Calculated properties

- YAuSe2 [Pmn21]: r2SCAN+rVV10 and r2SCAN electron Fröhlich parameter α_e 1.13, electron polaron stabilization energy 22 meV, effective mass of the electron polaron 0.50 m₀, α_h 1.45, polaron binding energy E_p (holes) 28 meV, hole-polaron mass m_pol 0.78 m₀
- TiRh [P2/m]: GGA-PBEsol lowest ω_opt(Γ) (< 0 if imaginary) 92.92 cm⁻¹
- Ta7Nb2 [P-3m1]: r²SCAN E_form 0.00 eV atom⁻¹
- Ni5CoS8 [R-3m], double counting: fixed, bands: pbesol, kelvin: 600: PBEsol+DMFT at 600 K with a fixed double counting, paramagnetic paramagnetic DMFT band gap 0.0 eV, DFT+DMFT mass enhancement factor 1.20, Sommerfeld coefficient γ per formula unit from DMFT 16.7 mJ/(mol K²), largest dynamically screened local magnetic moment along a single axis in the paramagnetic phase (DMFT) 0.10 μB, maximum DMFT instantaneous local moment √⟨m_z²⟩ 1.32 μB
- Ag2HgGeSeS3 [Cm]: r²SCAN mass per unit volume 5.77 g/cm^3, decomposition energy ΔE_d (compound minus competing phases) 14 meV atom⁻¹, cohesive energy E_c 2.96 eV atom⁻¹
- Sm2EuBeO5 [P2_1/c]: r²SCAN stiffness coefficient c44 66.4 GPa, stiffness coefficient c55 84.0 GPa, stiffness coefficient c66 95.0 GPa, stiffness coefficient c15 1.2 GPa, stiffness coefficient c25 5.3 GPa, stiffness coefficient c35 5.9 GPa
- CdZn2STe2 [I-4m2]: vdW-DF-C09 volume 26.5 Å³ per atom
- rock-salt plutonium monotelluride: r2SCAN+rVV10 interband ε_2 at 3 eV 4.9, interband ε_2 at 5 eV 7.2
- Pt2Ag13 [P-1]: r²SCAN Pt 5d orbital occupancy per atom 9.3, occupied Pt 5d band center relative to the Fermi level -2.37 eV, Ag 4d orbital occupancy per atom 9.9, occupied Ag 4d band center relative to the Fermi level -4.70 eV
- Sr2La4Bi3O2 [I4/mmm]: r2SCAN+rVV10 bulk modulus B_0 57 GPa
- IrPO4 [Cmcm], interstitial H: the study of a defect (r2SCAN+rVV10, against HSE06's band edges, with one trapped carrier's self-interaction removed) defect formation energy at mid-gap under the most favorable growth conditions 1.80 eV
- In2Ga3N5 [R3m], +1% uniaxial strain along [11-20], other dimensions held: r²SCAN mean nearest-neighbor separation 1.999 angstrom, shortest In–neighbor distance in the first coordination shell 2.104 angstrom, longest In bond length in the first coordination shell 2.180 angstrom
- MgNiIrSn [F-43m]: r²SCAN interband ε_2 at 0.5 eV 52, interband ε_2 at 0.75 eV 18, interband ε_2 at 1 eV 13, interband ε_2 at 1.25 eV 11, interband ε_2 at 1.5 eV 10, interband ε_2 at 2 eV 13
- Na6MgS4 [P63mc], Li on Mg's site, in the growth that favours it most: r2SCAN with HSE06 band edges defect formation energy at the valence band maximum (q = +1) 0.34 eV, defect formation energy at the valence band maximum (q = 0) 0.77 eV, defect formation energy at the valence band maximum (q = -1) 2.00 eV
- TiVC [Pnma]: r²SCAN reflectivity (450 nm) 48 %, reflectivity (550 nm) 49 %, reflectivity (633 nm) 50 %, reflectivity (650 nm) 51 %
- Ti2V3Fe [R-3m]: r²SCAN (remark: metallic, and in good metals electrons carry most of the heat) K/G 2.72, compressional wave velocity 6.50 km/s, shear sound velocity 3.23 km/s, Debye velocity 3.62 km/s, Debye temperature 447 K, theoretical minimum κ_L 1.2 W/(m K)